Simulation summary

Calculations on rhombohedral InMo3Re3Se8 [R3] with HSE06, on the structure from r2SCAN+rVV10 yield an ε_∞ (HSE06) of 13.61.